According to Eliashberg theory (on r2SCAN's linear response, with PBEsol's spin-orbit correction), ScPtSi in Pnma has a product of λ and the phonons' mean square energy in r2SCAN, with any correction for spin-orbit coupling of 182 meV² and a logarithmic mean energy of the phonons that couple in r2SCAN, with any correction for spin-orbit coupling of 16.4 meV. According to r2SCAN meta-GGA, Zr₂As₃Se in P4mm has a product of λ and the phonons' mean square energy in r2SCAN, with any correction for spin-orbit coupling of 128 meV² and a logarithmic mean energy of the phonons that couple in r2SCAN, with any correction for spin-orbit coupling of 17.8 meV. At the Eliashberg theory (on r2SCAN's linear response, with PBEsol's spin-orbit correction) level, BiSc₃Te₂ in Immm shows a product of λ and the phonons' mean square energy in r2SCAN, with any correction for spin-orbit coupling of 111 meV² and a logarithmic mean energy of the phonons that couple in r2SCAN, with any correction for spin-orbit coupling of 13.2 meV.